DFT results

monoclinic C₁₄H₁₀AgN₅O₃S₂ (space group P2/c) by r2SCAN+rVV10 shifted to the HSE06 gap → refractive index at long wavelengths 1.96, electronic permittivity 3.82, refractive index at 589 nm 2.08, birefringence at long wavelengths 0.496, birefringence at 589 nm 0.650, Abbe number 7.7
rhombohedral Bi₃S₄ (space group R3̄m), phosphorus at the sulfur position (3-fold site), sublattice concentration 1/16 by PET-MAD-S 1.6 (machine-learned potential) (remark: doubtful: it includes the strain energy of another functional's geometry) → substitution energy 0.25 eV
orthorhombic HgAg₂SiS₄ (space group Pmn2₁) by r2SCAN → electronic permittivity 6.65, ionic permittivity 6.45, refractive index 2.58, birefringence 0.125, reflectance below the gap 0.195, electronic polarisability 27.9 Å³ per formula unit
sperrylite (PtAs₂) by r2SCAN → electronic permittivity 23.5, ionic permittivity 3.79, refractive index 4.85, birefringence 0.000, reflectance below the gap 0.433, electronic polarisability 11.4 Å³ per formula unit